Computed values

Within LDA, TaZr₂C₂N (P3m1) (same cell size and shape as HfZr₂C₂N) is found to have an electronic DOS in a window of about ±0.2 eV centered on the Fermi energy of 0.306 states/eV per atom.